Computed values

r²SCAN run on niobium arsenide [I4₁md] finished: L* (CIELAB colour) = 75, CIELAB a* = 2, CIE 1976 b* coordinate = 2, metric chroma C*_ab = 3
r²SCAN run on Ca2Au6Zn3 [R-3c] finished: L* (CIELAB colour) = 86, CIELAB a* = -3, CIE 1976 b* coordinate = 2, metric chroma C*_ab = 3
r2SCAN+rVV10 run on Nb2MoTe6 [C2/m] finished: L* (CIELAB colour) = 71, CIELAB a* = -2, CIE 1976 b* coordinate = 1, metric chroma C*_ab = 2
r²SCAN run on La₅Ge₃P [P6₃/mcm] finished: L* (CIELAB colour) = 73, CIELAB a* = -2, CIE 1976 b* coordinate = 2, metric chroma C*_ab = 3
r²SCAN run on Nb₆PtC₄ [Cmcm] finished: L* (CIELAB colour) = 77, CIELAB a* = -2, CIE 1976 b* coordinate = 3, metric chroma C*_ab = 4
r²SCAN run on Ba₂PtAuZn₆ [Fm3̄m] finished: L* (CIELAB colour) = 76, CIELAB a* = -1, CIE 1976 b* coordinate = -6, metric chroma C*_ab = 6
r²SCAN run on Y2Rh3CuGa4 [P-4m2] finished: L* (CIELAB colour) = 77, CIELAB a* = 8, CIE 1976 b* coordinate = -1, metric chroma C*_ab = 8
r²SCAN run on Ag₇Zn₂Ga₃ [P2/m] finished: L* (CIELAB colour) = 91, CIELAB a* = 1, CIE 1976 b* coordinate = 3, metric chroma C*_ab = 3